First-principles data

## rhombohedral LaAlO3 [R-3c], vacancy of La next to a vacancy of O
PBE0 results
binding energy (positive if they attract) (v_La(0) + v_O(+2) → v_La–v_O(+2)): 0.39 eV
binding energy (positive if they attract) (v_La(-1) + v_O(+2) → v_La–v_O(+1)): 0.77 eV
binding energy (positive if they attract) (v_La(-2) + v_O(+2) → v_La–v_O(0)): 0.99 eV
binding energy (positive if they attract) (v_La(-3) + v_O(+2) → v_La–v_O(-1)): 1.26 eV
binding energy (positive if they attract) (v_La(-3) + v_O(+1) → v_La–v_O(-2)): 0.55 eV
binding energy (positive if they attract) (v_La(-3) + v_O(0) → v_La–v_O(-3)): -0.08 eV

## PdLaSb [F4̄3m, No. 216]
PET-OMat-S (machine-learned potential) results
bulk modulus: 75 GPa

## rhombohedral RbDyO₂(0001)/loellingite FeAs₂(001) interface
r2SCAN+rVV10 results
work of separation: 0.40 J/m²
shortest distance across: 3.54 Å
interface dipole: -3.16 eV

## PbSrBa [F4̄3m, No. 216]
LDA results
lowest optical phonon at the zone centre (negative if imaginary): 81.76 cm⁻¹

## Hf2V3MnH2 [C2/m]
r2SCAN results
magnetic moment: 0.0 μB per atom

## CaLaAgTe3 [P21/m], Pm on Ca's site, in the growth that favours it most
r2SCAN+rVV10 with HSE06 band edges results
formation energy with Fermi level at valence band top (charge +1): -0.69 eV
formation energy with Fermi level at valence band top (charge 0): 0.54 eV

## Cu₃RuMg₄ [P4/mmm, No. 123]
BEEF-vdW results
computed band gap: 0.0 eV

## PaCe₂Rb₂Se₆ [C2/m, No. 12]
HSE06 results
computed band gap: 2.2 eV